compound & symmetry & system & experimental value & method & remark & result \\
\hline
MgAu2 & Cmcm, No. 63 & - & - & r²SCAN & - & 450 nm reflectance 64 %; 550 nm reflectance 74 %; 633 nm reflectance 79 %; 650 nm reflectance 79 % \\
TaW3 & Immm, No. 71 & - & - & PBEsol & - & ΔEf -0.1 eV atom⁻¹ \\
BiMg2GaO6 & R3, No. 146 & - & - & r²SCAN & - & static dielectric constant 13 \\
Y2Ir3CuGa4 & P-4m2 & - & - & r²SCAN & - & maximum ρλ over the transport axes 29.1 ×10⁻¹⁶ Ω m² \\
Heusler Ni2ZrGa & - & - & - & r2SCAN, from the Fermi surface & - & average plasma frequency ωp 4.27 eV \\
Cs2MgTiS4 & Fddd, No. 70 & - & - & r2SCAN+rVV10 & - & Cs 5p orbital occupancy per atom 6.0; mean energy of the filled cesium 5p states measured from the valence band edge -7.53 eV; Ti 3d orbital occupancy per atom 2.7; S 3p orbital occupancy per atom 5.0; mean energy of the filled sulfur 3p states measured from the valence band edge -1.45 eV \\
RbK2NpF6 & P21/c, No. 14 & - & - & r²SCAN & - & calculated Eg 1.1 eV \\
Au5GaSb & P4/mmm, No. 123 & - & - & r²SCAN & - & Bader volume averaged over Au sites 20.3 Å^3; Bader volume averaged over Ga sites 13.1 Å^3; Bader volume averaged over Sb sites 22.5 Å^3 \\
RbScI4O12 & C2 & - & - & M06-HF & - & calculated Eg (direct) 11.32 eV \\
Ca2(BO3)Cl & P21/c, No. 14 & calculated at 300 K & - & r²SCAN & - & κph ∥ a 4.0 W/(m·K); κL,b 3.9 W/(m·K); κL along c 3.2 W/(m·K) \\
potassium pentavanadate & P31m, No. 157 & electrons in the conduction band & - & HSE06+SOC & - & maximum S²σ/τ at 300 K 19 ×10¹⁰ W/(m K² s); maximum S²σ/τ at 600 K 30 ×10¹⁰ W/(m K² s); maximum S²σ/τ at 900 K 31 ×10¹⁰ W/(m K² s) \\
Ti3Mo & Immm, No. 71 & - & - & r²SCAN & - & shear modulus μ 53 GPa; Young's modulus (Y) 141 GPa \\
ZnS0.1875Se0.3125Te0.5/Al0.375Ga0.625As0.375Sb0.625, (110) orientation, at the in-plane lattice constant of InAs0.3125P0.6875 & - & - & - & HSE06+SOC & - & valence band offset (first layer relative to the second layer) -0.764 eV; calculated Eg(first layer) 1.743 eV; calculated Eg(second layer) 1.110 eV \\
α-strontium carbodiimide & Pnma, No. 62 & (100) facet, outermost layer N, subsurface Sr, from the bulk band edges & - & HSE06 & - & surface ionization potential (IP) 5.3 eV \\
Pb5Sb2S8 & P-3m1, No. 164 & - & Pb5Sb2S8 (geocronite, P21/m): density 6.4 g/cm³ & r2SCAN+rVV10 & - & energy above the convex hull 51 meV atom⁻¹; cohesive energy per atom 3.56 eV atom⁻¹; ρ 6.67 g cm⁻³; ΔEf with SOC -0.431 eV atom⁻¹ \\
PdAl & P213, No. 198 & calculated at 300 K & - & r²SCAN & metallic, and in good metals electrons carry most of the heat; the lattice part leaves out scattering by electrons, so may be too high & κe (Wiedemann–Franz, 300 K) 55 W/(m·K); lattice component of thermal conductivity (κl) 7.6 W/(m·K); phonon thermal conductivity of the isotopically pure crystal 7.7 W/(m·K); lattice thermal conductivity at a grain size of 100 nm 4.6 W/(m·K); lattice thermal diffusivity 2.9 mm²/s; constant-volume heat capacity 2.63 MJ/(m³ K); heat-capacity-weighted mean anharmonic linewidth relative to frequency (%) 1.6 \\